First-principles data

ZnZrN₂ (zinc zirconium nitride) [#166] by r2SCAN+D4 => ρ_calc 6.23 g/cm³, E_compound − E_competing phases 31 meV atom⁻¹
RbFeS₂ (rubidium iron sulfide) [#15] by r²SCAN => ρ_calc 3.15 g/cm³, cohesive energy 3.89 eV per atom; vs observed: density = 3.21 g/cm³ (X-ray density, X-ray diffraction)
SrGeSeS [Pmc21] by r2SCAN+rVV10 => ρ_calc 4.64 g/cm³, E_compound − E_competing phases 21 meV atom⁻¹, cohesive energy 4.32 eV per atom
NaZnP [P4/nmm] by r²SCAN => ρ_calc 3.56 g/cm³, E_compound − E_competing phases 21 meV atom⁻¹, cohesive energy 2.51 eV per atom
YPt2 [Fd-3m] by GGA-PBE => ρ_calc 13.97 g/cm³, E_compound − E_competing phases -3 meV atom⁻¹, cohesive energy 6.18 eV per atom, N(EF) 0.54 per eV per atom
RbKTe₂ (rubidium potassium telluride) [#189] by r2SCAN+rVV10 => ρ_calc 3.55 g/cm³, cohesive energy 2.69 eV per atom
CaSc₂F₈ (calcium scandium fluoride) [#12] by r²SCAN => ρ_calc 3.87 g/cm³, E_compound − E_competing phases 44 meV atom⁻¹, cohesive energy 5.77 eV per atom
AsO₆Sb₃ [#166] by r2SCAN+rVV10 => ρ_calc 5.31 g/cm³, E_compound − E_competing phases 9 meV atom⁻¹, cohesive energy 4.26 eV per atom
GaInO₆Te [#149] by r²SCAN => ρ_calc 6.59 g/cm³, E_compound − E_competing phases 16 meV atom⁻¹, cohesive energy 4.34 eV per atom
Ga₂HN₂Sr₃ [#139] by r²SCAN => ρ_calc 4.76 g/cm³, E_compound − E_competing phases 94 meV atom⁻¹, cohesive energy 3.52 eV per atom, N(EF) 0.21 per eV per atom
Ca₃La₂O₆ (calcium lanthanum oxide) [#12] by r²SCAN => ρ_calc 4.48 g/cm³, E_compound − E_competing phases 137 meV atom⁻¹, cohesive energy 6.13 eV per atom
CsAuP₂ (cesium gold phosphide) [#12] by r2SCAN+rVV10 => ρ_calc 5.68 g/cm³, cohesive energy 3.31 eV per atom, N(EF) 0.078 per eV per atom